Simulation summary

A sulfur-on-molybdenum antisite defect in molybdenite (moly disulfide) (P6₃/mmc, No. 194) was studied in DD-RSH-CAM (remark: The perfect crystal gains by a distortion that a defect or a carrier set off in another calculation, so it is probably unstable at 0 K, and these numbers are for the undistorted form), where its transition level ε(0/-) measured from the VBM equals 0.79 eV and its transition level ε(0/-) measured down from the CBM equals 0.60 eV.

Within MACE-MPA-0 (machine-learned potential), Sc₂CoSn (P4/mmm, No. 123) is found to have a bulk modulus B0 of 83 GPa.

Pb₄HgS₅ (I4, No. 79) was studied in HSE06, where its formation enthalpy equals -0.43 eV atom⁻¹.

Within r2SCAN, sodium aluminum molybdate (NaAlMo₂O₈) (C2/c, No. 15) is found to have an electron density-of-states effective mass of 5.7 m_e, a CB effective density of states at room temperature of 3.4e+20 per cm³, an energy distance from the lowest conduction band to the next of 0.08 eV, an effective mass (holes) of 6.2 m_e, a density-of-states mass md* for holes of 6.1 m_e and a hole effective density of states (Nv) at room temperature of 3.8e+20 per cm³.